First-principles data

CrFe3P4 (Pm) was studied in DFT (r2SCAN), where its field gradient Vzz (Cr) equals 4.32 ×10²¹ V/m², its field gradient's asymmetry (Cr) equals 0.43, its quadrupole coupling size (Cr) equals 15.7 MHz and its highest NQR line (Cr) equals 8.07 MHz.